Simulation summary

intermetallic VRu3 (P63/mmc) by HSE06 hybrid DFT -> lowest optical phonon at the zone centre (negative if imaginary) -101.2 cm⁻¹
TlCdRhCl6 (P312), +1% biaxial strain in the (10-10) plane by HSE06 hybrid DFT -> lowest optical phonon at the zone centre (negative if imaginary) 28.04 cm⁻¹
potassium sodium thallium iodide KNaTl2I4 (P2/m), uniaxially strained by -1.5% along [100] by r2SCAN meta-GGA -> lowest optical phonon at the zone centre (negative if imaginary) 21.69 cm⁻¹, mean electronic relative permittivity 3.879, long-wavelength refractive index (mean over directions) 1.970
palladium indium antimonide PdInSb (P4/nmm) by MACE-MPA-0 (machine-learned potential) -> lowest optical phonon at the zone centre (negative if imaginary) 65.31 cm⁻¹